DFT results

At the HSE06 hybrid DFT level, Ti2Rb2O5 (space group C2/m, monoclinic) shows a calculated lowest direct bandgap of 5.15 eV.
According to HSE06 hybrid DFT, Cd2LaNaO4 (space group C2/c, monoclinic) has a calculated lowest direct bandgap of 3.16 eV.